First-principles data

Formula  Space group  Case  Theory  Result
KLiAgVTe4  I-4, No. 82  in the KNaLiVTe4 lattice  r²SCAN  wavenumber of the lowest-lying optical phonon at the Brillouin zone centre (negative if imaginary) 35.13 cm-1
Ba4AsTe3  Pm-3m, No. 221  -  PBEsol  wavenumber of the lowest-lying optical phonon at the Brillouin zone centre (negative if imaginary) 34.22 cm-1
LaAs2  P21/m  -  r²SCAN  wavenumber of the lowest-lying optical phonon at the Brillouin zone centre (negative if imaginary) -36.53 cm-1
MgCdTe2  P-4m2, No. 115  (001)-plane biaxial strain: -1.5%  PBEsol  wavenumber of the lowest-lying optical phonon at the Brillouin zone centre (negative if imaginary) 41.18 cm-1; isotropic average of the lattice thermal conductivity tensor at 300 K 4.795 W/(m·K); lattice thermal conductivity κ⊥ (normal to c) at 300 K 4.825 W/(m·K); κph ∥ c at 300 K 4.733 W/(m·K); average lattice thermal conductivity of the isotopically pure crystal at 300 K 4.883 W/(m·K)
Ag2ZnSiS4  I-4  +1.6% uniaxial strain along [110], other dimensions held  HISS  wavenumber of the lowest-lying optical phonon at the Brillouin zone centre (negative if imaginary) 41.39 cm-1
Co2PtAl3  P4/mmm, No. 123  -  rev-vdW-DF2  wavenumber of the lowest-lying optical phonon at the Brillouin zone centre (negative if imaginary) 73.39 cm-1
ScSbO3  R3m, No. 160  -  PET-OMat-S (machine-learned potential)  wavenumber of the lowest-lying optical phonon at the Brillouin zone centre (negative if imaginary) 172.6 cm-1
ScNi4Pb  Cmmm, No. 65  -  r²SCAN  wavenumber of the lowest-lying optical phonon at the Brillouin zone centre (negative if imaginary) -29.09 cm-1
C2F6O3  P-1, No. 2  -  r2SCAN+D3(BJ)  wavenumber of the lowest-lying optical phonon at the Brillouin zone centre (negative if imaginary) 30.66 cm-1
W3Ge  Pm-3n  -  PBEsol  wavenumber of the lowest-lying optical phonon at the Brillouin zone centre (negative if imaginary) 101.5 cm-1
MgHg2Zn5S8  P3m1  -  r²SCAN  wavenumber of the lowest-lying optical phonon at the Brillouin zone centre (negative if imaginary) 19.82 cm-1; isotropic average of the lattice thermal conductivity tensor at 300 K 2.838 W/(m·K); lattice thermal conductivity κ⊥ (normal to c) at 300 K 3.733 W/(m·K); κph ∥ c at 300 K 1.049 W/(m·K); average lattice thermal conductivity of the isotopically pure crystal at 300 K 2.947 W/(m·K)
SrMgAu2Si2  P-3m1  -  HSE06  wavenumber of the lowest-lying optical phonon at the Brillouin zone centre (negative if imaginary) 59.55 cm-1
CdGa2O4  Fd-3m  on the lattice of ZnGa2O4  PBEsol  wavenumber of the lowest-lying optical phonon at the Brillouin zone centre (negative if imaginary) 126.6 cm-1
Sn2Hg2SeTe3  C2/m, No. 12  -  PET-MAD-S 1.6 (machine-learned potential)  wavenumber of the lowest-lying optical phonon at the Brillouin zone centre (negative if imaginary) -41.15 cm-1
ZnGa2HfN4  I-42m, No. 121  -  PBEsol  wavenumber of the lowest-lying optical phonon at the Brillouin zone centre (negative if imaginary) 155.7 cm-1; orientationally averaged electronic relative permittivity εr,∞ 6.529; orientationally averaged refractive index in the long-wavelength limit 2.555; refractive index difference ne − no 0.058
TaPd  P4/nmm, No. 129  (001)-plane biaxial strain: +1.5%  PET-OMat-S (machine-learned potential)  wavenumber of the lowest-lying optical phonon at the Brillouin zone centre (negative if imaginary) 120.7 cm-1
tetragonal zircon BiVO4  I41/amd  +2.25% biaxial strain in the (001) plane  PBEsol  wavenumber of the lowest-lying optical phonon at the Brillouin zone centre (negative if imaginary) 58.18 cm-1
SrHN  I4mm, No. 107  -  PET-OMAD-S+D3(BJ) (machine-learned potential)  wavenumber of the lowest-lying optical phonon at the Brillouin zone centre (negative if imaginary) 234.7 cm-1
CaZn2WO6  R3, No. 146  -  MACE-MPA-0+D3(BJ) (machine-learned potential)  wavenumber of the lowest-lying optical phonon at the Brillouin zone centre (negative if imaginary) 69.90 cm-1
WNbS2Se2  P-6m2, No. 187  -  BEEF-vdW  wavenumber of the lowest-lying optical phonon at the Brillouin zone centre (negative if imaginary) 12.13 cm-1
InAl2NP2  P3m1, No. 156  P = 8 GPa  PBEsol  wavenumber of the lowest-lying optical phonon at the Brillouin zone centre (negative if imaginary) 57.07 cm-1; isotropic average of the lattice thermal conductivity tensor at 300 K 27.49 W/(m·K); lattice thermal conductivity κ⊥ (normal to c) at 300 K 32.01 W/(m·K); κph ∥ c at 300 K 18.46 W/(m·K); average lattice thermal conductivity of the isotopically pure crystal at 300 K 27.54 W/(m·K)
Nb9Fe2Ru  C2/m, No. 12  (001)-plane biaxial strain: +1%  r²SCAN  wavenumber of the lowest-lying optical phonon at the Brillouin zone centre (negative if imaginary) 101.7 cm-1
TlGaSSe  P63mc, No. 186  (0001)-plane biaxial strain: +1.2%  rVV10  wavenumber of the lowest-lying optical phonon at the Brillouin zone centre (negative if imaginary) 16.19 cm-1
Cs3RbLi2P2  Pm, No. 6  -  HSE06  wavenumber of the lowest-lying optical phonon at the Brillouin zone centre (negative if imaginary) 35.75 cm-1
Ru2CoNiSi4  Cmmm, No. 65  -  PBEsol  wavenumber of the lowest-lying optical phonon at the Brillouin zone centre (negative if imaginary) 89.16 cm-1
VTiCN  R3m, No. 160  P = 7.5 GPa  LDA  wavenumber of the lowest-lying optical phonon at the Brillouin zone centre (negative if imaginary) 218.1 cm-1
Ti3Pb  P63/mmc, No. 194  -  GAM  wavenumber of the lowest-lying optical phonon at the Brillouin zone centre (negative if imaginary) 71.25 cm-1
ZrAu5P  P4/mmm, No. 123  -  PET-MAD-S 1.6 (machine-learned potential)  wavenumber of the lowest-lying optical phonon at the Brillouin zone centre (negative if imaginary) -42.37 cm-1